Computed values

At the DFT (LDA) level, Al3AsSb2 (#44) shows a bulk modulus of 61 GPa.
According to r²SCAN+rVV10, the (102) surface of ZnAg2SiTe4 (#121) has a γ_surf of 0.40 J m⁻².
According to r²SCAN+rVV10, the W(110)/YVO4(100) interface (remark: the interface didn't stay intact) has an interface spacing of 1.26 Å.
According to DFT (r2SCAN), Al3Ta2Hf2 (#191) has a density of states at the Fermi level of 0.47 per eV per atom.